r²SCAN+rVV10 predicts that Na2Li4VSbS8 (P-42m) has a net magnetisation of 0.00 μB per formula unit.